First-principles data

Formula & Symmetry & Method & Result \\
\hline
Co₃GaGe₂ & P6/mmm & r2SCAN & elastic stiffness C11 266 GPa; elastic stiffness C12 99.3 GPa; elastic stiffness C13 64.7 GPa; elastic stiffness C33 321 GPa; elastic stiffness C44 82.2 GPa \\
Mg₂CuGa & P2₁/m & r2SCAN & elastic stiffness C11 118 GPa; elastic stiffness C12 44.2 GPa; elastic stiffness C13 39.2 GPa; elastic stiffness C22 150 GPa; elastic stiffness C23 29.5 GPa; elastic stiffness C33 93.1 GPa \\
C₁₂H₈N₄NiO₂ & P2₁/c & r²SCAN+rVV10 & elastic stiffness C46 20.2 GPa \\
C₁₆H₁₄O₂ & P2₁ & r²SCAN+rVV10 & elastic stiffness C44 5.2 GPa; elastic stiffness C55 9.3 GPa; elastic stiffness C66 6.3 GPa; elastic stiffness C15 -1.7 GPa; elastic stiffness C25 -0.6 GPa; elastic stiffness C35 -6.1 GPa \\